DFT results

Within r2SCAN, LiZr2N3 (space group Immm) is found to have a crystal density of 5.47 g/cm³, an E_compound − E_competing phases of -75 meV per atom and an E_coh per atom of 6.26 eV/atom.
Within r2SCAN, PuFeAl2 (space group Cmcm) is found to have a crystal density of 8.46 g/cm³, an E_compound − E_competing phases of 43 meV per atom, an E_coh per atom of 4.10 eV/atom and a N(E_F) of 0.40 per eV per atom.
Sb₄As₃ (space group R3̄m) was studied in r2SCAN+rVV10, where its crystal density equals 6.33 g/cm³, its E_compound − E_competing phases equals 18 meV per atom, its E_coh per atom equals 2.90 eV/atom and its N(E_F) equals 0.11 per eV per atom.
amorphous Si80Al20 oxynitride with 24% N was studied in a learned potential, where its density (d) equals 2.577 g/cm³, its number of atoms per unit volume equals 77.220 atoms/nm³ and its mean coordination of the cations equals 4.023.
Ir₂FeBa₄O₁₀ (space group Cmc2₁) was studied in r2SCAN+U, where its crystal density equals 7.53 g/cm³.
LiVF4 (space group P21/c) was studied in r2SCAN, where its crystal density equals 3.42 g/cm³, its E_compound − E_competing phases equals -8 meV per atom and its E_coh per atom equals 4.88 eV/atom.
Within HSE06, V₈Hf₃CuO₂₄ (space group P1̄) is found to have a crystal density of 4.77 g/cm³ and an E_compound − E_competing phases of 40 meV per atom.
ordered ScMg₁.₅Hg₁.₅ (space group P6₃/mcm) was studied in r2SCAN, where its crystal density equals 7.03 g/cm³, its E_compound − E_competing phases equals 56 meV per atom, its E_coh per atom equals 2.15 eV/atom and its N(E_F) equals 0.58 per eV per atom.
amorphous zinc silicon tin gallium oxide (Si/(Zn+Si+Sn+Ga) = 0.2, Sn/(Zn+Si+Sn+Ga) = 0.19, Ga/(Zn+Si+Sn+Ga) = 0.08) was studied in r2SCAN+rVV10 (remark: a learned potential made the glass), where its mass per unit volume equals 5.025 g/cm³, its E-modulus equals 94.555 GPa, its average cation coordination equals 4.530, its mean bond distance equals 1.934 Å and its formation energy E_f equals -1.988 eV/atom.
amorphous AlSiON (18.6 at.% Al, 18.6 at.% Si, 58.4 at.% O and 4.4 at.% N) was studied in r2SCAN+rVV10 (remark: a learned potential made the glass), where its volumetric mass density equals 2.74 g/cm³.
Within r2SCAN+rVV10, BiMg₂Ba₆ (space group P6̄2m) is found to have a crystal density of 4.10 g/cm³, an E_compound − E_competing phases of 55 meV per atom, an E_coh per atom of 2.49 eV/atom and a N(E_F) of 0.68 per eV per atom.
Within r2SCAN, CaYO(BO3) (space group Pnma) is found to have a crystal density of 3.77 g/cm³, an E_compound − E_competing phases of -8 meV per atom and an E_coh per atom of 6.76 eV/atom.
MoFeLaCaO₆ (space group Pc) was studied in r2SCAN+U, where its crystal density equals 5.82 g/cm³ and its E_compound − E_competing phases equals 17 meV per atom.
Within r2SCAN+U, MoGd₂O₆ (space group C2/c) is found to have a crystal density of 7.07 g/cm³ and an E_compound − E_competing phases of -51 meV per atom.
Rh3Ru (space group Pm-3m) was studied in r2SCAN, where its crystal density equals 12.46 g/cm³, its ⟨d_NN⟩ equals 2.683 Å, its lattice constant a equals 3.794 Å and its average Ru-site bond length (12 nearest neighbors) equals 2.683 Å.
amorphous SiTaON (24.7 at.% Si, 8.7 at.% Ta, 57.2 at.% O and 9.3 at.% N) was studied in a learned potential, where its density (d) equals 3.650 g/cm³, its number of atoms per unit volume equals 66.323 atoms/nm³ and its mean coordination of the cations equals 4.252.